Calculated properties

We ran EAM (force field) on FeNiPt2 (space group P4/mmm) and found that its cell volume V (4 atoms) is 50.90 Å³ and its volume per atom is 12.72 Å³.
We ran rigid-ion Morse (force field) on BaCaTi2O6 (space group I-42m) (remark: doubtful) and found that its cell volume V (20 atoms) is 243.1 Å³.
We ran r²SCAN on Sc2CH2 (space group I-4m2) and found that its cell volume V is 171.9 Å³ and its number of atoms in the cell is 10.
We ran MACE-MPA-0 (machine-learned potential) on Sn3Ge7Si6 (space group R3m) and found that its cell volume V (hexagonal axes) is 1164 Å³ and its number of atoms in the cell is 48.